Calculated properties

[r²SCAN+rVV10] trigonal Se(10-10) on a tetragonal InGaSb2(100) [zincblende (110)] substrate: W_sep = 0.326 J/m^2, shortest nearest-neighbour distance across the interface = 2.69 Å, interface dipole barrier = 0.195 eV
[HSE06] monoclinic HfO2 (space group #14), substitutional yttrium impurity at the hafnium site complexed with a substitutional lanthanum impurity at the hafnium site: E_bind for La_Hf′ + Y_Hf′ → (La_Hf-Y_Hf)′′ (energy cost of separating the pair) = -0.15 eV
[r2SCAN] NaTbS2 (space group R-3m): E_form = -2.14 eV per atom
[r2SCAN] Cu3Nb(PO4)4(1 0 0) slab (space group #6), terminated by 2 O over O and Cu: work function Φ = 7.79 eV
[HSE06] SrGeWO6(11-22) slab (space group #149), terminated by half a layer of O over O, half a layer of O and SrGeW, from the bulk band edges: E_vac − E_VBM = 9.19 eV
[HSE06] LiSbF6 (space group #225): calculated E_g = 7.46 eV
[r2SCAN] wurtzite-stannite Cu2HgSiSe4: centroid of the occupied Se 4p PDOS (E_VBM = 0) = -3.78 eV
[r2SCAN] Nb2CoNi3 (space group P63/mmc): reflectivity at 450 nm = 59 %, reflectivity at 550 nm = 63 %, reflectivity at 633 nm = 67 %, reflectivity at 650 nm = 67 %
[r2SCAN] PaTiO4 (space group #13): maximum spin moment within an atomic sphere = 0.46 μB
[r²SCAN+rVV10] Pnna BiTaO4(010) on Fd-3m Si(110): W_sep = 1.64 J/m^2, shortest nearest-neighbour distance across the interface = 1.64 Å, interface dipole barrier = -2.83 eV
[r²SCAN with HSE06 band edges] Sn2O(CN2) (space group #56), substitutional indium impurity at the tin site (remark: further charges may be stable): charge-state transition level (0/−1) referenced to the VBM = 0.50 eV, charge-state transition level (0/−1) under the CBM = 1.49 eV
[r2SCAN] Sm2MgGe2 (space group #127): reflectivity at 450 nm = 48 %, reflectivity at 550 nm = 47 %, reflectivity at 633 nm = 46 %, reflectivity at 650 nm = 46 %